1. cobalt nickel silicide (Co3Ni2Si10) (Immm, no. 71): MACE-MPA-0 (machine-learned potential) cell volume 393.5 Å³, number of atoms in the cell 30
2. Pt-Be compound PtBe (P2_13, no. 198): DFT-r2SCAN cell volume (Z = 4) 94.56 Å³, volume per atom 11.82 Å³
3. ZrSeTe (F-43m, no. 216): DFT-PBEsol (remark: doubtful: two programs disagree under PBEsol) cell volume (Z = 16) 1337 Å³
4. titanium cobalt nickel arsenide (Ti4CoNiAs2) (Pm, no. 6): DFT-r2SCAN cell volume 118.6 Å³, number of atoms in the cell 8
5. SrMg3Cu2 (P6/mmm): OFR2 cell volume (Z = 1) 129.3 Å³
6. SnGeSi14 (P-42m, no. 111): GFN1-xTB (tight binding) cell volume 361.7 Å³, number of formula units Z 1
7. Ti-Pd-Zn-Ga compound Ti4PdZnGa10 (Pmmm, no. 47): DFT-r2SCAN cell volume 244.8 Å³, number of formula units Z 1
8. ordered Cd0.2Zn0.8S (I-4m2, no. 119): DFT-PBE cell volume 425.4 Å³, number of atoms in the cell 20
9. CaS2 (calcium disulfide) (I4/mcm, no. 140): PET-OMAD-S (machine-learned potential) cell volume (12 atoms) 240.9 Å³, volume per atom 20.07 Å³
10. As2SO (P-1, no. 2): SCAN+rVV10 cell volume (8 atoms) 165.5 Å³
11. potassium yttrium selenide (KYSe2) (R-3m, no. 166): DFT-r2SCAN cell volume (hexagonal axes, 12 atoms) 348.8 Å³
12. rutile SnO2 (P42/mnm): RPBE+D3 cell volume 75.75 Å³, number of atoms in the cell 6